Simulation summary

According to rVV10, WCr2S2Se4 in Cm, monoclinic has a cell volume of 355.5 Å³ and a number of formula units Z of 2.

At the WC level, scheelite-type BaMoO4 in I41/a shows a volume of the conventional unit cell of 392.1 Å³ and a number of atoms in the cell of 24.

According to r2SCAN+rVV10, LaIr2Al2B in P4/mmm has a cell volume of 100.4 Å³ and a number of formula units Z of 1.

At the PET-OMat-S (machine-learned potential) level, the Co-Mn compound CoMn in R-3m, rhombohedral shows a cell volume V (hexagonal axes, Z = 3) of 62.34 Å³.

At the r2SCAN level, Ru4TiSiGe2 in Pmmm, orthorhombic shows a conventional cell volume (Z = 1) of 107.7 Å³.

At the OFR2 level, the Ti-Hg compound TiHg in P4/mmm, tetragonal shows a unit cell volume (Z = 1) of 36.51 Å³ and a volume per atom of 18.26 Å³.

At the r2SCAN level, the Ti-Co compound Ti3Co5 in Im-3m, cubic shows a volume of the conventional unit cell (Z = 2) of 201.6 Å³ and a volume per atom of 12.60 Å³.

At the PBE level, the lithium aluminum silicide Li15Al2Si3 in R3m, rhombohedral shows a unit cell volume (hexagonal axes) of 918.6 Å³, a number of formula units Z of 3 and a volume per atom of 15.31 Å³.

According to PBE+U, LaSVO6 in C2/c, monoclinic has a volume of the conventional unit cell of 439.2 Å³, a number of formula units Z of 4 and a volume per atom of 12.20 Å³.

At the PBE level, ScB2AlN4 in P-42m, tetragonal shows a cell volume (8 atoms) of 72.03 Å³.

According to PET-OMat-S (machine-learned potential), Cr3CN2 in Immm, orthorhombic has a cell volume (12 atoms) of 105.2 Å³.

At the r2SCAN+D3 level, zirconium dodecaboride in Fm-3m, cubic shows a volume of the unit cell of 399.9 Å³ and a number of formula units Z of 4.

According to r2SCAN, LaPdGe2 in Immm has a unit-cell volume (Z = 8) of 670.7 Å³ and a volume per atom of 20.96 Å³.

According to r2SCAN, the Y-Ag-Ga compound YAgGa in Imm2, orthorhombic has a volume of the unit cell of 250.9 Å³ and a number of formula units Z of 4.

According to r2SCAN+rVV10, the mercury aluminum telluride Hg5Al2Te8 in I-4m2, tetragonal has a conventional cell volume (30 atoms) of 994.5 Å³.

According to HISS, the barium strontium tin sulfide Ba3SrSn2S8 in C2, monoclinic has a volume of the conventional unit cell (28 atoms) of 826.9 Å³.